r²SCAN gives CaPtIrO6 (P-31c) a vibrational entropy at 50 K of 13.5 J/(mol K), a vibrational entropy at 100 K of 43.2 J/(mol K), a vibrational entropy at 200 K of 109.8 J/(mol K), a vibrational entropy at 298 K of 168.3 J/(mol K), a vibrational entropy at 600 K of 301.5 J/(mol K) and a vibrational entropy at 1000 K of 410.4 J/(mol K).
r²SCAN+rVV10, harmonic predicts that Tl2NiAs4Se8 (P-1) has a band-edge frequency ratio f_upper/f_lower of the first phononic bandgap calculated with r2SCAN (1 if no gap exists) of 1.14, a r2SCAN ZPE of 24.3 meV/atom and a r2SCAN vibrational entropy at 298 K of 652 J/(mol K).